| compound | symmetry | case | functional | remark | result |
|---|---|---|---|---|---|
| Mn3B | I-4 | - | DFT (r2SCAN) | - | net magnetization 0.0 Bohr magnetons per atom |
| Cs4HF3 | Pm-3m, #221 | - | r²SCAN+rVV10 | - | electric field gradient Vzz at H 0.00 ×10²¹ V/m²; electric field gradient Vzz at F -0.02 ×10²¹ V/m²; asymmetry parameter η of the F EFG tensor 0.00 |
| BaSr11Al4O16F4 | P422 | - | DFT (r2SCAN) | - | Kurtz–Perry effective second-harmonic generation coefficient dKP 0.00 pm/V; max. d_SHG (all polarizations parallel) 0.00 pm/V |
| Ni5Ce2C3 | P4/mbm, #127 | - | DFT (r2SCAN) | - | ΔEf -0.3 eV/atom |
| CrMg2N3 | Cmc21, #36 | - | r²SCAN shifted to the HSE06 gap | - | long-wavelength index of refraction 2.55; ε_inf 6.52; refractive index at 589 nm 2.82; optical anisotropy Δn in the long-wavelength limit 0.206; birefringence at 589 nm 0.597; photon energy at which the direct absorption coefficient reaches 1 μm⁻¹ 1.77 eV |
| AgZnGaTe3 | Cm | interstitial Ga | a hydrogen-like model (on r²SCAN+rVV10's band mass) | a hydrogen-like estimate | EC − ED (DD-RSH-CAM) 0.01 eV; DD-RSH-CAM depth of the defect's deepest level from the nearer band edge 0.01 eV |
| AgHf2TeO8 | Cmmm | - | DFT (r2SCAN) | - | largest spin magnetic moment in an atom-centered sphere 0.44 μB |
| Gd3(BO3)2F3 | C2/c | at 300 K | DFT (r2SCAN) | - | heat-carrier mean free path (median) 16 nm; median phonon group velocity (heat-carrying modes) 2.7 km s⁻¹; median phonon lifetime (heat-carrying modes) 5.6 ps |
| MnCoZnF6 | P-31c, #163 | - | r²SCAN+U | - | Nv at 300 K 2.2e+20 cm^-3; spacing between the uppermost valence band and the next one of like spin 0.00 eV; magnitude of the VBM offset between spin channels 1.37 eV |
| wurtzite CdO | P63mc | - | hybrid DFT (HSE06) | - | HSE06 lattice thermal conductivity in the a direction at 300 K from the phonon BTE 18.86 W m⁻¹ K⁻¹; HSE06-BTE κl ∥ b at 300 K 18.86 W m⁻¹ K⁻¹; phonon thermal conductivity along c at 300 K from Boltzmann transport calculations with the HSE06 hybrid functional 24.49 W m⁻¹ K⁻¹; κ-weighted median phonon MFP (HSE06, BTE, 300 K) 41.7 nm; direction-averaged LTC in the isotopically pure limit at 300 K (phonon BTE at the HSE06 level) 21.65 W m⁻¹ K⁻¹; 4ph share of the total scattering rate of heat-carrying phonons at 300 K (HSE06 phonon BTE) 13.7 % |
| UBi2Na3Se6 | C2/m, #12 | - | r²SCAN+rVV10 | - | conduction-band density-of-states effective mass 1.4 mₑ; conduction band effective density of states Nc at 300 K 4.2e+19 cm^-3; energy distance to the next-lowest conduction band with the same spin orientation 0.22 eV; valence-band hole effective mass 43 mₑ; hole density-of-states effective mass 17 mₑ; Nv at 300 K 1.8e+21 cm^-3 |
| Ag5Mg | P-62m, #189 | - | DFT (r2SCAN) | metallic, and in good metals electrons carry most of the heat | electronic thermal conductivity from the Wiedemann–Franz law at 300 K 220 W m⁻¹ K⁻¹; B/G 3.20; vl 3.83 km s⁻¹; sound velocity vT (shear mode) 1.80 km s⁻¹; average acoustic velocity 2.02 km s⁻¹; θD 233 K; minimum lattice thermal conductivity 0.62 W m⁻¹ K⁻¹ |